First-principles data

Formula & Symmetry & Functional & Result \\
\hline
TiCoNiGe & I-4m2 & DFT (r2SCAN) & energy above the convex hull 109 meV per atom; cohesive energy (E_coh) 4.94 eV/atom; density of states at the Fermi energy 0.37 per eV per atom; bare electronic specific heat coefficient γ 3.48 mJ/(mol K²); density 8.00 g cm⁻³ \\
HfTiMoZn & P4mm & DFT (r2SCAN) & energy above the convex hull 14 meV per atom; cohesive energy (E_coh) 4.73 eV/atom; density of states at the Fermi energy 0.85 per eV per atom; bare electronic specific heat coefficient γ 8.04 mJ/(mol K²); density 9.49 g cm⁻³; spin-orbit-corrected formation energy per atom -0.195 eV/atom \\
Sr2Mg12Pt7 & P-6 & DFT (r2SCAN) & energy above the convex hull 0.0 meV per atom; cohesive energy (E_coh) 3.80 eV/atom; density of states at the Fermi energy 0.33 per eV per atom; bare electronic specific heat coefficient γ 16.6 mJ/(mol K²); density 7.24 g cm⁻³; spin-orbit-corrected formation energy per atom -0.725 eV/atom \\
LaRhGa₂ & #63 & DFT (r2SCAN) & energy above the convex hull 56 meV per atom; cohesive energy (E_coh) 4.58 eV/atom; density of states at the Fermi energy 0.51 per eV per atom; bare electronic specific heat coefficient γ 4.84 mJ/(mol K²); density 7.88 g cm⁻³ \\
Ho₂Mo₂C₃ & #12 & DFT (r2SCAN) & energy above the convex hull 0.0 meV per atom; density of states at the Fermi energy 0.22 per eV per atom; bare electronic specific heat coefficient γ 3.57 mJ/(mol K²); density 9.07 g cm⁻³ \\
HfPd₆Ag & #123 & DFT (r2SCAN) & energy above the convex hull 20 meV per atom; cohesive energy (E_coh) 4.71 eV/atom; density of states at the Fermi energy 0.79 per eV per atom; bare electronic specific heat coefficient γ 14.88 mJ/(mol K²); density 12.24 g cm⁻³; spin-orbit-corrected formation energy per atom -0.478 eV/atom \\
SrAgAu₂Al₂ & #164 & DFT (r2SCAN) & energy above the convex hull 29 meV per atom; cohesive energy (E_coh) 3.67 eV/atom; density of states at the Fermi energy 0.26 per eV per atom; bare electronic specific heat coefficient γ 3.66 mJ/(mol K²); density 8.41 g cm⁻³; spin-orbit-corrected formation energy per atom -0.572 eV/atom \\
Sc3NbO & Pm-3m & DFT (r2SCAN) & energy above the convex hull 127 meV per atom; cohesive energy (E_coh) 5.43 eV/atom; density of states at the Fermi energy 0.88 per eV per atom; bare electronic specific heat coefficient γ 10.35 mJ/(mol K²); density 4.66 g cm⁻³ \\